DFT results

compound; symmetry; case; functional; remark; result
NaHf3Pt3CuSn2Sb2; R3m; temperature: 300; Boltzmann equation in the hybrid HSE06; -; "mean lattice thermal conductivity at 300 K by the Boltzmann equation in HSE06 5.75 W/(m K); lattice thermal conductivity in HSE06 at 300 K in the worst direction 2.48 W/(m K); ratio of the lattice thermal conductivity in HSE06 at 300 K in the best direction to that in the worst 3; mean width of the phonons, as a share of their frequency, in HSE06 at 300 K 0.6 %; share of the lattice thermal conductivity that is tunnelling between modes at 300 K by the Boltzmann equation in HSE06 1.44 %"
BaNi2(AsO4)2; R-3; temperature: 300; Boltzmann equation in the hybrid HSE06; without scattering by spins; "mean lattice thermal conductivity at 300 K by the Boltzmann equation in HSE06 2.25 W/(m K); lattice thermal conductivity in its worst direction at 300 K by the Boltzmann equation in HSE06 1.21 W/(m K); ratio of the best direction's lattice thermal conductivity to the worst's at 300 K by the Boltzmann equation in HSE06 2.29"